Simulation summary

TaScBa2S6 (P2_1/c), hole transport; r2SCAN + SOC (remark: The undoped crystal's own electrons and holes change the coefficient by 10 μV/K or more up to 10¹⁹ per cm³ at 900 K, and the second set's often at heavier doping and lower temperature too. Those values, of which some even have their sign reversed, hang on the gap, and on giving electrons and holes the same relaxation time. r2SCAN usually makes a gap too narrow. HSE06 gives these bands a gap of 1.47 eV); thermoelectric power at room temperature and a carrier density of 1e+18 cm⁻³ 669 uV/K; thermoelectric power at room temperature and a carrier density of 1e+19 cm⁻³ 472 uV/K; thermoelectric power at room temperature and a carrier density of 1e+20 cm⁻³ 282 uV/K; thermoelectric power at room temperature and a carrier density of 1e+21 cm⁻³ 115 uV/K